Calculated properties

With r2SCAN+rVV10, we obtain for non-crystalline lanthanum niobium oxide (Nb/(La+Nb) = 0.41) (remark: a learned potential made the glass) a vibrational entropy at 300 K of 2.79 k_B per atom and a zero-point energy of 60.6 meV/atom. Calculations on Rh3NiGa2 [P-3m1] with PBEsol+DMFT yield an electronic heat capacity coefficient γ of 26.712 mJ/(mol K²). Calculations on TlPrTe2 [R-3m, #166] with r2SCAN+rVV10 yield an isochoric heat capacity (50 K) of 64.8 J/(mol K), an isochoric heat capacity (100 K) of 88.0 J/(mol K), an isochoric heat capacity (200 K) of 96.4 J/(mol K), an isochoric heat capacity (298 K) of 98.4 J/(mol K), an isochoric heat capacity (600 K) of 99.6 J/(mol K) and an isochoric heat capacity (1000 K) of 99.6 J/(mol K). With r2SCAN, we obtain for NdMgCu4 [F-43m] an energy above hull of 0.0 meV/atom, a states at Fermi level of 0.44 per eV per atom, an unenhanced Sommerfeld coefficient of 6.24 mJ/(mol K²) and a density of 7.31 g/cm³. Calculations on Ca8PtAg2 [Cm, #8] with r2SCAN yield an energy above hull of 71 meV/atom, a cohesive energy of 2.85 eV/atom, a states at Fermi level of 0.69 per eV per atom, an unenhanced Sommerfeld coefficient of 17.8 mJ/(mol K²), a density of 3.36 g/cm³ and a formation energy with spin-orbit coupling of -0.285 eV/atom. With r2SCAN, we obtain for Pd3Au2Sb2 [C2/m, #12] an energy above hull of 84 meV/atom, a cohesive energy of 3.69 eV/atom, a states at Fermi level of 0.23 per eV per atom, an unenhanced Sommerfeld coefficient of 3.85 mJ/(mol K²), a density of 12.46 g/cm³ and a formation energy with spin-orbit coupling of -0.218 eV/atom. With PBEsol+DMFT, we obtain for BaIrRhO6 [P312] an electronic heat capacity coefficient γ of 8.127 mJ/(mol K²). Calculations on Cu2Au8Ga [C2/m, #12] with r2SCAN yield an energy above hull of 32 meV/atom, a cohesive energy of 3.49 eV/atom, a states at Fermi level of 0.27 per eV per atom, an unenhanced Sommerfeld coefficient of 6.9 mJ/(mol K²), a density of 16.35 g/cm³ and a formation energy with spin-orbit coupling of -0.041 eV/atom. Calculations on TaV5Ru6 [Cmmm, #65] with r2SCAN yield an energy above hull of 49 meV/atom, a cohesive energy of 6.07 eV/atom, a states at Fermi level of 1.02 per eV per atom, an unenhanced Sommerfeld coefficient of 28.9 mJ/(mol K²), a density of 10.38 g/cm³ and a formation energy with spin-orbit coupling of -0.312 eV/atom. Calculations on Pt5Cu2Ge [Pbam] with r2SCAN yield an energy above hull of 11 meV/atom, a cohesive energy of 5.26 eV/atom, a states at Fermi level of 0.65 per eV per atom, an unenhanced Sommerfeld coefficient of 12.32 mJ/(mol K²), a density of 17.07 g/cm³ and a formation energy with spin-orbit coupling of -0.228 eV/atom. Calculations on RhPt3 [Pm-3m, #221] (+1.2% biaxial strain in the (001) plane) with PBEsol+DMFT yield an electronic heat capacity coefficient γ of 21.096 mJ/(mol K²). With PBEsol+DMFT, we obtain for HfTiMoPd [P4mm, #99] (+1.2% biaxial strain in the (001) plane) an electronic heat capacity coefficient γ of 7.172 mJ/(mol K²). With PBEsol+DMFT, we obtain for Y2Pd6In [P-3m1, #164] an electronic heat capacity coefficient γ of 6.687 mJ/(mol K²). Calculations on Ag2Au9Ga [P4/mmm, #123] with r2SCAN yield an energy above hull of 31 meV/atom, a cohesive energy of 3.33 eV/atom, a states at Fermi level of 0.28 per eV per atom, an unenhanced Sommerfeld coefficient of 7.9 mJ/(mol K²), a density of 16.44 g/cm³ and a formation energy with spin-orbit coupling of -0.049 eV/atom. Calculations on HfVGa [Imma] with PBEsol+DMFT yield an electronic heat capacity coefficient γ of 8.400 mJ/(mol K²). Calculations on RhTiSbO6 [P4_2nm, #102] with r2SCAN+U, quasi-harmonic to first order, at constant pressure, with the electrons' part, if any yield a heat capacity at constant pressure at 300 K by r2SCAN+U of 162.9 J/(mol K).